Calculated properties

Within r2SCAN, tetragonal intermetallic Ba₄Mg (I4/mmm) is found to have an rms electron group velocity at EF of 2.75 ×10⁵ m/s and a maximum Drude plasma frequency of 1.99 eV.